Simulation summary

intermetallic YAgAl (C2/m) by DFT-r2SCAN => interband ε2 (3 eV) 7.9, interband ε2 (5 eV) 7.8
YW₂MoO₈ (yttrium tungsten molybdenum oxide) (P2/c) by r²SCAN+U => hole mass (at 22° from [10−1]) 6.7 m_e, hole mass (at 20° from [101]) 13 m_e, hole mass (along b) 40 m_e
YMgB₄ (yttrium magnesium boride) (Pbam) by DFT-r2SCAN => field gradient Vzz (Y) -1.35 ×10²¹ V/m², field gradient's asymmetry (Y) 0.54, field gradient Vzz (Mg) -0.35 ×10²¹ V/m², field gradient's asymmetry (Mg) 0.33, quadrupole coupling size (Mg) 1.68 MHz, highest NQR line (Mg) 0.493 MHz
A-type Y2O3 (P-3m1), Zr on Y's site, in the growth that favours it most by r²SCAN with HSE06 band edges => formation energy with Fermi level at valence band top (charge +1) -3.50 eV, formation energy with Fermi level at valence band top (charge -1) 6.74 eV
HfTiSi (hafnium titanium silicide) (P6̄2m) by DFT-HSE06 => energy of formation -0.83 eV/atom
intermetallic Cs₃AuPb₄ (Pmmn) by DFT-HSE06 => calculated least direct gap 1.18 eV, calculated band gap with spin-orbit coupling 0.89 eV
ramsdellite TiO2 (Pnma), -1.5% uniaxial strain along [010] by PET-OMAD-S (machine-learned potential) => energy relative to the unstrained cell 2.604 meV/atom, uniaxial stress, positive in tension -5.002 GPa
AcHgIO₆ (P312), +1.5% (0001) biaxial strain by DFT-r2SCAN (remark: without LO-TO splitting) => top optical phonon 699 cm-1
Ti₂TaV₃C₄ (titanium tantalum vanadium carbide) (P3̄m1), under 8 GPa by DFT-HSE06 => calculated band gap 0.00 eV
Ca₂AuSi₂ (calcium gold silicide) (C2/m) by DFT-r2SCAN => resistivity times mean free path along worst axis 68.1 ×10⁻¹⁶ Ω m²
fcc Au (111) grown on wolframite InNbO₄ (010) by r²SCAN+rVV10 (remark: this method failed a lab check: work of separation) => work of separation 0.859 J/m²
PdAg4Zn15 (P4/mmm) by DFT-r2SCAN => interband ε2 (3 eV) 8.9, interband ε2 (5 eV) 3.4